First-principles data

Crystal, Space group, System, Theory, Remark, Energy of cleavage [J m⁻²]
CaPb2O2Cl2, C2/m, "two-dimensional crystal, 2 layers", r2SCAN+rVV10, -, 0.34
ordered GaTe0.5Se0.5, P3m1, "two-dimensional crystal, 2 layers", r2SCAN+D3(BJ), -, 0.27
Nb2Sn3S10, C2/m, "two-dimensional crystal, 1 layer", rev-vdW-DF2, -, 0.40
gamma′-GaSe, R-3m, "sheet, 2 layers", r2SCAN+D3(BJ), -, 0.27
4H-AgI, P63mc, "sheet, 3 layers", HSE06+D3, -, 0.18
HfZr3S8, R-3m, "sheet, 3 layers", LDA, -, 0.28
ordered Sb2S1.5Se1.5, Pmc21, "two-dimensional crystal, 1 layer", r2SCAN+D3(BJ), -, 0.48
ordered InSe0.5S0.5, Pmn21, "two-dimensional crystal, 3 layers", rVV10, -, 0.32
RhSbSe4, C2/m, "two-dimensional crystal, 4 layers", r2SCAN+D3(BJ), -, 0.40
Li2TeCl6, P-31m, "sheet, 2 layers", r2SCAN+D3(BJ), -, 0.19
InSbS, C2/m, "two-dimensional crystal, 4 layers", rVV10, -, 0.39
PtTe2, C2/m, "two-dimensional crystal, 3 layers", r2SCAN+D3(BJ), -, 0.47
CrAlSe3, P21/m, "two-dimensional crystal, 2 layers", r2SCAN+rVV10, -, 0.24
orthorhombic SiAs2, Pbam, "sheet, 2 layers", rVV10, -, 0.43
MnNiSTe, R3m, "sheet, 2 layers", r2SCAN+rVV10, doubtful, 0.41
ordered In0.75Ga0.25Se, Pm, "two-dimensional crystal, 1 layer", SevenNet-0+D3(BJ) (machine-learned potential), -, 0.29
Re2S3Se, P-1, "sheet, 2 layers", r2SCAN+D3(BJ), -, 0.42
1T-VBr2, -, "two-dimensional crystal, 2 layers", HSE06+D3, not the ground state, 0.18
ordered HfSe1.25Te0.75, Pm, "two-dimensional crystal, 1 layer", r2SCAN+D3(BJ), -, 0.32
MoTe2, P-6m2, "sheet, 2 layers", rVV10, -, 0.38
PbSnSe2, R3m, "two-dimensional crystal, 3 layers", r2SCAN+rVV10, -, 1.12